First-principles data

Ag2AsPS4 in P1
functional: r2SCAN+rVV10 and r2SCAN
average longitudinal optical (LO) phonon energy: 27 meV